Computed values

[DFT-r2SCAN] Rb2Zn2OSe2 (C2/m): mean distance from Zn to its nearest neighbour = 1.889 Å